{"compound": "CdS (cadmium sulphide)", "space_group": "R3m, no. 160", "method": "r2SCAN+SOC", "undoped Seebeck coefficient with scattering by density of states (900 K) [μV/K]": -879}
{"compound": "In4AsP3", "space_group": "P-43m", "method": "r2SCAN+SOC", "remark": "The undoped crystal's own electrons and holes change the coefficient by 10 μV/K or more up to 10¹⁸ per cm³ at 900 K, and the second set's often at heavier doping and lower temperature too. Those values hang on the gap, and on giving electrons and holes the same relaxation time. r2SCAN usually makes a gap too narrow. HSE06 gives these bands a gap of 1.10 eV", "undoped Seebeck coefficient with scattering by density of states (600 K) [μV/K]": -630, "undoped Seebeck coefficient with scattering by density of states (900 K) [μV/K]": -405}
{"compound": "SrCaAs2", "space_group": "P-62m, no. 189", "method": "HSE06+SOC", "undoped Seebeck coefficient with scattering by density of states (300 K) [μV/K]": 415, "undoped Seebeck coefficient with scattering by density of states (600 K) [μV/K]": 178, "undoped Seebeck coefficient with scattering by density of states (900 K) [μV/K]": 49}
{"compound": "CuAlTe2 (copper aluminum ditelluride)", "space_group": "Pm, no. 6", "method": "HSE06+SOC", "undoped Seebeck coefficient with scattering by density of states (600 K) [μV/K]": 183}
{"compound": "high-pressure orthorhombic iron tetraphosphide", "method": "r2SCAN+SOC", "remark": "The undoped crystal's own electrons and holes change the coefficient by 10 μV/K or more up to 10¹⁸ per cm³ at 900 K, and the second set's often at heavier doping and lower temperature too. Those values hang on the gap, and on giving electrons and holes the same relaxation time. r2SCAN usually makes a gap too narrow. HSE06 gives these bands a gap of 1.81 eV", "undoped Seebeck coefficient with scattering by density of states (600 K) [μV/K]": -235, "undoped Seebeck coefficient with scattering by density of states (900 K) [μV/K]": -106}
{"compound": "LiNiH3", "space_group": "Pm-3m, no. 221", "method": "r2SCAN+SOC", "remark": "The undoped crystal's own electrons and holes change the coefficient by 10 μV/K or more up to 10²¹ per cm³ at 300 K, up to 10²¹ at 600 K and up to 10²¹ at 900 K, and the second set's often at heavier doping and lower temperature too. Those values, of which some even have their sign reversed, hang on the overlap, and on giving electrons and holes the same relaxation time. r2SCAN can close a real gap. HSE06 gives these bands no gap", "undoped Seebeck coefficient with scattering by density of states (300 K) [μV/K]": -4, "undoped Seebeck coefficient with scattering by density of states (600 K) [μV/K]": -8, "undoped Seebeck coefficient with scattering by density of states (900 K) [μV/K]": -12}
{"compound": "Hg2CdS3", "space_group": "Cmc21, no. 36", "method": "r2SCAN+SOC", "remark": "The undoped crystal's own electrons and holes change the coefficient by 10 μV/K or more up to 10¹⁸ per cm³ at 600 K and up to 10¹⁹ at 900 K, and the second set's often at heavier doping and lower temperature too. Those values, of which some even have their sign reversed, hang on the gap, and on giving electrons and holes the same relaxation time. r2SCAN usually makes a gap too narrow. HSE06 gives these bands a gap of 1.02 eV", "undoped Seebeck coefficient with scattering by density of states (300 K) [μV/K]": -671, "undoped Seebeck coefficient with scattering by density of states (600 K) [μV/K]": -310, "undoped Seebeck coefficient with scattering by density of states (900 K) [μV/K]": -196}
{"compound": "Ca3Si9B36C", "space_group": "R3m, no. 160", "method": "r2SCAN+SOC", "undoped Seebeck coefficient with scattering by density of states (900 K) [μV/K]": -839}
{"compound": "AgCd2AlO4", "space_group": "I-42m", "method": "HSE06+SOC", "undoped Seebeck coefficient with scattering by density of states (900 K) [μV/K]": -707}
{"compound": "Y3Cu3Sb4", "space_group": "I-43d, no. 220", "method": "r2SCAN+SOC", "remark": "The undoped crystal's own electrons and holes change the coefficient by 10 μV/K or more up to 10¹⁹ per cm³ at 600 K and up to 10²⁰ at 900 K, and the second set's often at heavier doping and lower temperature too. Those values, of which some even have their sign reversed, hang on the gap, and on giving electrons and holes the same relaxation time. r2SCAN usually makes a gap too narrow. HSE06 gives these bands a gap of 0.51 eV", "undoped Seebeck coefficient with scattering by density of states (300 K) [μV/K]": -573, "undoped Seebeck coefficient with scattering by density of states (600 K) [μV/K]": -302, "undoped Seebeck coefficient with scattering by density of states (900 K) [μV/K]": -205}
{"compound": "HfTi2Ni2Pd2As4", "space_group": "Pm, no. 6", "method": "r2SCAN+SOC", "remark": "The undoped crystal's own electrons and holes change the coefficient by 10 μV/K or more up to 10²⁰ per cm³ at 300 K, up to 10²¹ at 600 K and up to 10²¹ at 900 K, and the second set's often at heavier doping and lower temperature too. Those values, of which some even have their sign reversed, hang on the overlap, and on giving electrons and holes the same relaxation time. r2SCAN can close a real gap. HSE06 gives these bands no gap", "undoped Seebeck coefficient with scattering by density of states (300 K) [μV/K]": 15, "undoped Seebeck coefficient with scattering by density of states (600 K) [μV/K]": 35, "undoped Seebeck coefficient with scattering by density of states (900 K) [μV/K]": 47}
{"compound": "ScPSe4", "space_group": "P-1, no. 2", "method": "HSE06+SOC", "undoped Seebeck coefficient with scattering by density of states (900 K) [μV/K]": -640}
{"compound": "Se (selenium)", "space_group": "C2221, no. 20", "method": "r2SCAN+SOC", "undoped Seebeck coefficient with scattering by density of states (900 K) [μV/K]": -87}
{"compound": "DyCuPb", "space_group": "P63mc, no. 186", "method": "HSE06", "undoped Seebeck coefficient with scattering by density of states (300 K) [μV/K]": 8, "undoped Seebeck coefficient with scattering by density of states (600 K) [μV/K]": 21, "undoped Seebeck coefficient with scattering by density of states (900 K) [μV/K]": 30}
{"compound": "LaCoAl4", "space_group": "Pmma", "method": "HSE06+SOC", "undoped Seebeck coefficient with scattering by density of states (300 K) [μV/K]": 35, "undoped Seebeck coefficient with scattering by density of states (600 K) [μV/K]": 47, "undoped Seebeck coefficient with scattering by density of states (900 K) [μV/K]": 54}
{"compound": "SrLaAgSe2S", "space_group": "Cmcm, no. 63", "method": "r2SCAN+SOC", "undoped Seebeck coefficient with scattering by density of states (900 K) [μV/K]": -810}
{"compound": "TmP5 (thulium pentaphosphide)", "space_group": "P21/m, no. 11", "method": "r2SCAN+SOC", "remark": "The undoped crystal's own electrons and holes change the coefficient by 10 μV/K or more up to 10¹⁹ per cm³ at 600 K and up to 10²⁰ at 900 K, and the second set's often at heavier doping and lower temperature too. Those values, of which some even have their sign reversed, hang on the gap, and on giving electrons and holes the same relaxation time. r2SCAN usually makes a gap too narrow. In the DFT code and without spin-orbit coupling, HSE06 gives these bands a gap of 0.69 eV", "undoped Seebeck coefficient with scattering by density of states (300 K) [μV/K]": -168, "undoped Seebeck coefficient with scattering by density of states (600 K) [μV/K]": -189, "undoped Seebeck coefficient with scattering by density of states (900 K) [μV/K]": -190}
{"compound": "Ba3CaBi2O9", "space_group": "P-3m1, no. 164", "method": "r2SCAN+SOC", "remark": "The undoped crystal's own electrons and holes change the coefficient by 10 μV/K or more up to 10¹⁹ per cm³ at 600 K and up to 10²⁰ at 900 K, and the second set's often at heavier doping and lower temperature too. Those values, of which some even have their sign reversed, hang on the gap, and on giving electrons and holes the same relaxation time. r2SCAN usually makes a gap too narrow. HSE06 gives these bands a gap of 1.38 eV", "undoped Seebeck coefficient with scattering by density of states (300 K) [μV/K]": -851, "undoped Seebeck coefficient with scattering by density of states (600 K) [μV/K]": -396, "undoped Seebeck coefficient with scattering by density of states (900 K) [μV/K]": -250}
{"compound": "Sr2MgP2", "space_group": "Cmc21, no. 36", "method": "r2SCAN+SOC", "undoped Seebeck coefficient with scattering by density of states (900 K) [μV/K]": -830}
{"compound": "Hg2ZnSe3", "space_group": "Cc, no. 9", "method": "HSE06+SOC", "undoped Seebeck coefficient with scattering by density of states (300 K) [μV/K]": -764, "undoped Seebeck coefficient with scattering by density of states (600 K) [μV/K]": -362, "undoped Seebeck coefficient with scattering by density of states (900 K) [μV/K]": -231}
{"compound": "Sr2Sn(Se4)(OH)6·6H2O", "space_group": "P-1, no. 2", "method": "HSE06+SOC", "undoped Seebeck coefficient with scattering by density of states (900 K) [μV/K]": -840}
{"compound": "Cu3PSe2S2", "space_group": "Pmn21, no. 31", "method": "r2SCAN+SOC", "remark": "The undoped crystal's own electrons and holes change the coefficient by 10 μV/K or more up to 10¹⁹ per cm³ at 900 K, and the second set's often at heavier doping and lower temperature too. Those values hang on the gap, and on giving electrons and holes the same relaxation time. r2SCAN usually makes a gap too narrow. HSE06 gives these bands a gap of 1.56 eV", "undoped Seebeck coefficient with scattering by density of states (600 K) [μV/K]": -562, "undoped Seebeck coefficient with scattering by density of states (900 K) [μV/K]": -313}
{"compound": "InAl2As3", "space_group": "Cc", "method": "r2SCAN+SOC", "undoped Seebeck coefficient with scattering by density of states (900 K) [μV/K]": -673}
{"compound": "KCuZrS3", "space_group": "Cmcm, no. 63", "method": "HSE06+SOC", "undoped Seebeck coefficient with scattering by density of states (900 K) [μV/K]": 461}
{"compound": "AlSiTe3", "space_group": "P-31m, no. 162", "method": "HSE06+SOC", "undoped Seebeck coefficient with scattering by density of states (900 K) [μV/K]": -156}
{"compound": "Sc3PbB", "space_group": "Pm-3m", "method": "r2SCAN+SOC", "remark": "The undoped crystal's own electrons and holes change the coefficient by 10 μV/K or more up to 10²¹ per cm³ at 300 K, up to 10²¹ at 600 K and up to 10²¹ at 900 K, and the second set's often at heavier doping and lower temperature too. Those values hang on the overlap, and on giving electrons and holes the same relaxation time. r2SCAN can close a real gap. HSE06 gives these bands no gap", "undoped Seebeck coefficient with scattering by density of states (300 K) [μV/K]": 25, "undoped Seebeck coefficient with scattering by density of states (600 K) [μV/K]": 24, "undoped Seebeck coefficient with scattering by density of states (900 K) [μV/K]": 28}
{"compound": "CdZnSe2", "space_group": "P3m1, no. 156", "method": "HSE06+SOC", "undoped Seebeck coefficient with scattering by density of states (900 K) [μV/K]": -916}
{"compound": "corundum-type indium(III) sulfide", "method": "r2SCAN+SOC", "remark": "The undoped crystal's own electrons and holes change the coefficient by 10 μV/K or more up to 10¹⁸ per cm³ at 900 K, and the second set's often at heavier doping and lower temperature too. Those values hang on the gap, and on giving electrons and holes the same relaxation time. r2SCAN usually makes a gap too narrow. HSE06 gives these bands a gap of 1.40 eV", "undoped Seebeck coefficient with scattering by density of states (600 K) [μV/K]": -772, "undoped Seebeck coefficient with scattering by density of states (900 K) [μV/K]": -481}
{"compound": "Ga2AlAsTe3", "space_group": "Cm, no. 8", "method": "HSE06+SOC", "undoped Seebeck coefficient with scattering by density of states (600 K) [μV/K]": -422, "undoped Seebeck coefficient with scattering by density of states (900 K) [μV/K]": -265}
{"compound": "CaIr2P2", "space_group": "P3221, no. 154", "method": "r2SCAN+SOC", "remark": "The undoped crystal's own electrons and holes change the coefficient by 10 μV/K or more up to 10¹⁸ per cm³ at 300 K, up to 10²⁰ at 600 K and up to 10²⁰ at 900 K, and the second set's often at heavier doping and lower temperature too. Those values, of which some even have their sign reversed, hang on the gap, and on giving electrons and holes the same relaxation time. r2SCAN usually makes a gap too narrow. HSE06 gives these bands a gap of 0.57 eV", "undoped Seebeck coefficient with scattering by density of states (300 K) [μV/K]": -50, "undoped Seebeck coefficient with scattering by density of states (600 K) [μV/K]": -63, "undoped Seebeck coefficient with scattering by density of states (900 K) [μV/K]": -69}
{"compound": "Ca3Ge2As4", "space_group": "P21/c, no. 14", "method": "HSE06", "undoped Seebeck coefficient with scattering by density of states (600 K) [μV/K]": 556, "undoped Seebeck coefficient with scattering by density of states (900 K) [μV/K]": 273}
{"compound": "Pd3P2S8", "space_group": "P-3m1", "method": "r2SCAN+SOC", "undoped Seebeck coefficient with scattering by density of states (900 K) [μV/K]": -271}